DFT results

Cr4Nb2Ge5 (Ibam) was studied in PBE, where its magnetic moment per formula unit equals 0.00 μB.
hexagonal Y₂Co₁₂P₇ (P-6) was studied in r2SCAN, where its magnetic moment per formula unit equals 9.14 μB.
trigonal Mn₂Rh₂S₅ (P3m1) was studied in r2SCAN+rVV10, where its magnetic moment per formula unit equals 0.00 μB.
tetragonal Ta₄GaSi (P4/mcc) was studied in r2SCAN, where its magnetic moment per formula unit equals 0.00 μB.